HSE06 hybrid DFT run on RbDyO2 [#166], H(i) center (remark: 4f levels left out) finished: (+/−) level relative to the valence band maximum = 3.67 eV, (+/−) level's depth below the conduction band minimum = 1.40 eV
HSE06 hybrid DFT run on Cu2HgSnSeS3 [Cm], Cu vacancy finished: (0/−) level relative to the valence band maximum = 0.05 eV, (0/−) level's depth below the conduction band minimum = 0.57 eV